Computed values

compound & space group & system & theory & result \\
\hline
FeAlTeO6 & P-31c & at 600 K & r²SCAN+U & upper cut-off frequency enclosing 50% of the integrated spectral thermal conductivity κ(ω) for 100 nm grains 118 cm^-1; upper cut-off frequency enclosing 90% of the integrated spectral thermal conductivity κ(ω) for 100 nm grains 333 cm^-1 \\
triclinic AsI3F6 & P-1 & - & r²SCAN+rVV10 & incompressibility 14 GPa \\
GaAl4N5 & I-4 & (100) surface, 13.9 Å film & PET-MAD-S 1.6+D3(BJ) (machine-learned potential) & surface energy σ 4.6 J m⁻² \\
monoclinic Hf2SnTe3H6 & Cm & - & PET-OMAD-S (machine-learned potential) & softest optical mode frequency at q = 0 (negative if unstable) 41.01 cm^-1 \\